Within r2SCAN, CF2NaO3Y in Pnma is found to have a formation enthalpy of -2.95 eV/atom.
P-type conduction in In6S7 (indium sulfide) in P21/m was studied in r2SCAN+SOC (remark: The undoped crystal's own electrons and holes change the coefficient by 10 μV/K or more up to 10¹⁸ per cm³ at 600 K and up to 10¹⁹ at 900 K, and the second set's often at heavier doping and lower temperature too. Those values, of which some even have their sign reversed, hang on the gap, and on giving electrons and holes the same relaxation time. r2SCAN usually makes a gap too narrow. HSE06 gives these bands a gap of 0.81 eV), where its thermopower S with 1e+18 carriers/cm³ at room temperature equals 406 uV/K, its thermopower S with 1e+19 carriers/cm³ at room temperature equals 216 uV/K and its thermopower S with 1e+20 carriers/cm³ at room temperature equals 73 uV/K.
Within r2SCAN+rVV10, the (10-1) surface of Sr6Te3SeS2 in C2/m (ending in Sr6Te3SeS2 over Sr6Te3SeS2) is found to have a half the trace of the surface stress tensor (tensile positive) of 0.8 N/m.
V3CuN (vanadium copper nitride) in Pm-3m was studied in optB86b-vdW, where its lowest zone-center optical phonon frequency (negative if imaginary) equals 172.3 1/cm.
half-Heusler AlLiSn in F-43m was studied in AM05, where its arithmetic mean of the Voigt and Reuss shear moduli equals 34.41 GPa, its Hill-averaged Young's modulus equals 82.81 GPa, its c11 equals 80.97 GPa, its c12 equals 29.26 GPa, its c44 equals 41.67 GPa and its νH equals 0.203.
Lu4Zr3O12 in P1 (at 300 K) was studied in r2SCAN, where its Λ_median of heat-carrying phonons equals 43 nm, its median group velocity of heat-carrying phonons equals 3.2 km s⁻¹ and its median lifetime of heat-carrying phonons equals 12 ps.
Holes in YI3 in R-3 was studied in r2SCAN+SOC, where its largest ratio of power factor to scattering time at room temperature equals 6.7 ×10¹⁰ W/(m K² s), its largest ratio of power factor to scattering time at 600 K equals 17 ×10¹⁰ W/(m K² s) and its largest ratio of power factor to scattering time at 900 K equals 23 ×10¹⁰ W/(m K² s).
Sr2SnN2 (strontium tin nitride) in Cmce was studied in r2SCAN (remark: without LO-TO splitting), where its highest-frequency Γ mode without LO–TO splitting equals 574 1/cm.